Q: What does HSE06 give for AgGeON (space group Pmc21)?
A: The volume of the conventional unit cell (Z = 2) is 121.0 Å³ and the volume per atom is 15.12 Å³.

Task: estimate the r2SCAN result for PrPt6B2 (space group P6/mmm).
Answer: unit-cell volume 144.6 Å³ and number of atoms in the cell 9

Q: What does r2SCAN give for FeRu5Si4 (space group P4/mmm) (remark: not the ground state)?
A: The conventional cell volume is 125.2 Å³, the number of formula units Z is 1 and the volume per atom is 12.52 Å³.

Q: What does r2SCAN give for Rh2CoIn (space group I4/mmm) (remark: doubtful: the cell isn't fully relaxed)?
A: The conventional cell volume (8 atoms) is 117.9 Å³ and the volume per atom is 14.73 Å³.

Task: estimate the r2SCAN result for SrVSeO6 (space group P-31c).
Answer: cell volume V (18 atoms) 230.6 Å³

Q: What does r²SCAN+U give for Ce5V2O12 (space group C2/m)?
A: The unit-cell volume is 524.4 Å³ and the number of atoms in the cell is 38.

Q: What does PET-OMat-S (machine-learned potential) give for Ti2RhNiAg2Al2 (space group F222)?
A: The unit cell volume is 989.9 Å³, the number of formula units Z is 8 and the volume per atom is 15.47 Å³.

Task: estimate the r²SCAN+rVV10 result for Sr2TeBr2 (space group P-3m1).
Answer: unit cell volume 174.8 Å³ and number of atoms in the cell 5

Q: What does PBEsol give for KRbPt2F12 (space group R-3m)?
A: The volume of the unit cell (hexagonal axes) is 756.6 Å³, the number of formula units Z is 3 and the volume per atom is 15.76 Å³.

Q: What does r²SCAN+rVV10 give for Cu2HgBeO5 (space group P2)?
A: The cell volume V (Z = 8) is 730.1 Å³.

Task: estimate the r2SCAN result for Ag5Cl2F3 (space group C2/m).
Answer: unit cell volume (Z = 2) 344.2 Å³

Q: What does PET-OMat-S (machine-learned potential) give for Ni3AgCu2Sn2 (space group Pmm2)?
A: The unit cell volume (8 atoms) is 115.1 Å³.

Task: estimate the PBEsol result for Ca3Ga3Sn2GeH3 (space group R3).
Answer: unit-cell volume (hexagonal axes) 673.9 Å³ and number of atoms in the cell 36

Q: What does LAK give for antifluorite Be2Si?
A: The volume of the conventional unit cell (Z = 4) is 147.5 Å³ and the volume per atom is 12.29 Å³.

Task: estimate the PET-OMat-S (machine-learned potential) result for Ca4AgPd3Zn2 (space group C2).
Answer: unit cell volume (Z = 2) 448.9 Å³

Task: estimate the r²SCAN+rVV10 result for KFeBr4 (space group I41/a).
Answer: unit cell volume 784.3 Å³ and number of atoms in the cell 24